{"compound": "SrF2 (111)/CaZn2P2 (0001) junction", "method": "r2SCAN+rVV10 with HSE06 band edges", "valence offset (film less substrate) [eV]": -6.06, "conduction offset (film less substrate) [eV]": 1.51}
{"compound": "P-4m2 HgCdTe2(100) [zincblende (110)] on I-42d AgInTe2(110), fit 2", "method": "r2SCAN+rVV10", "remark": "not checked against measurements", "valence offset (film less substrate) [eV]": -0.11, "conduction offset (film less substrate) [eV]": -0.44}